trigonal RuBaSbO6 (P312, #149) by HSE06 (remark: other calculations of this phase find no net moment) => net moment 3.00 μB per formula unit